DFT (r2SCAN) run on CaWO4 (space group I41/a) finished: unit-cell volume = 314.1 Å³, number of atoms in the cell = 24, volume per atom = 13.09 Å³
DFT-PBEsol run on GeSc2HfO6 (space group P-6m2) finished: unit-cell volume = 124.3 Å³, number of atoms in the cell = 10
GFN1-xTB (tight binding) run on MoTi4N5 (space group I4/mmm) finished: unit-cell volume (20 atoms) = 184.3 Å³
hybrid DFT (HSE06) run on InAl3As4 (space group P3m1) finished: unit-cell volume = 193.9 Å³, number of atoms in the cell = 8
DFT (r2SCAN) run on V4AlSnC2 (space group P-6m2) finished: unit-cell volume (8 atoms) = 100.7 Å³
DFT (r2SCAN) run on KBeMnF6 (space group C2/c) finished: unit-cell volume (36 atoms) = 493.2 Å³
HSEsol run on WTa5Al2 (space group P-4m2) finished: unit-cell volume = 133.3 Å³, number of formula units Z = 1
r2SCAN+SOC run on SnSi3Ge4 (space group P3m1) finished: unit-cell volume = 184.7 Å³, number of formula units Z = 1, volume per atom = 23.09 Å³
DFT (r2SCAN) run on VIr (space group Pm-3m) finished: unit-cell volume (Z = 1) = 28.31 Å³
DFT (r2SCAN) run on Sr2Au3Ge5 (space group Ibam) finished: unit-cell volume = 864.8 Å³, number of formula units Z = 4, volume per atom = 21.62 Å³
DFT (r2SCAN) run on YPd2Al2 (space group I4/mmm) finished: unit-cell volume (10 atoms) = 185.2 Å³
r2SCAN+rVV10 run on Sn3Ge (space group Fm-3m) finished: unit-cell volume (16 atoms) = 390.5 Å³
r2SCAN+rVV10 run on SnSbTe (space group P4/nmm) finished: unit-cell volume = 181.3 Å³, number of atoms in the cell = 6
DFT (r2SCAN) run on cobalt monoboride (space group P6_3/mmc) finished: unit-cell volume (Z = 2) = 32.00 Å³
MS-B86bl run on MgGeBi2 (space group P4/mmm) finished: unit-cell volume (Z = 1) = 102.5 Å³, volume per atom = 25.64 Å³
DFT-PBEsol run on LaAuZn2Ga (space group F222) finished: unit-cell volume (Z = 4) = 391.1 Å³